[r2SCAN meta-GGA] SrAg2Al2 in I4/mmm: average QTAIM charge of Sr = 1.40 e, average QTAIM charge of Ag = -1.24 e, average QTAIM charge of Al = 0.54 e
[DFT-LDA] In3PAs2 in #4, Sn_{In} defect (site 2 of 3), 1/12 substitution: computed occupied-unoccupied gap = 0.000 eV
[PBEsol+SOC] Pt2Si in I4/mmm: Eliashberg coupling constant λ = 0.27, relative contribution of the three lowest phonon branches to λ = 72 %, superconducting critical temperature T_c = 0.00 K, T_c (anisotropic) = 0.13 K, phonon-enhanced Sommerfeld coefficient = 2.4 mJ/(K² mol of formula units), density of states at the Fermi level for both spins = 0.26 per eV per atom
[PET-OMAD-S (machine-learned potential)] Cu2Mo2Nb3 in #160: lowest ω_opt(Γ) (< 0 if imaginary) = -62.01 cm-1
[r2SCAN+U] Ta6FeMn2O18 in #12: bandgap calculated with spin–orbit coupling (SOC) = 2.17 eV
[r2SCAN+U] MoCs3F7 in #127: saturation magnetisation μ_0M_s = 0.10 T
[PET-MAD-S 1.6 (machine-learned potential)] AlPt4Ti in #65, +3% (001) biaxial strain, out-of-plane dimension fixed: lowest ω_opt(Γ) (< 0 if imaginary) = 46.62 cm-1
[r2SCAN+rVV10] P41212 SiO2(101) on I-42d AgAlS2(110): shortest interfacial contact distance = 1.72 Å